Simulation summary

Q: What does DFT-r2SCAN give for BiK₂F₅ [Pnma, orthorhombic]?
A: The mean Bader charge on potassium atoms is 0.90 e, the mean Bader charge on bismuth atoms is 2.22 e and the mean Bader charge on fluorine atoms is -0.80 e.

Q: What does DFT-r2SCAN give for AcAg2Zn3 [P6/mmm]?
A: The mean Bader charge on actinium atoms is 1.60 e, the mean Bader charge on silver atoms is -0.57 e and the mean Bader charge on zinc atoms is -0.15 e.

Q: What does DFT-r2SCAN give for K3CeTa2O9 [P-3m1]?
A: The mean Bader charge on potassium atoms is 0.85 e, the mean Bader charge on cerium atoms is 2.40 e, the mean Bader charge on tantalum atoms is 3.02 e and the mean Bader charge on oxygen atoms is -1.22 e.

Task: estimate the r2SCAN+rVV10 result for C₅H₈N₄O₂ [Pca2₁, orthorhombic].
Answer: mean Bader charge on carbon atoms 0.65 e, mean Bader charge on hydrogen atoms 0.12 e, mean Bader charge on oxygen atoms -1.19 e and mean Bader charge on nitrogen atoms -0.46 e